Computed values

[hybrid DFT (HSE06)] amorphous S15.3Se69.7Si15 (remark: a learned potential made the glass): computed energy gap excluding band tails = 2.523 eV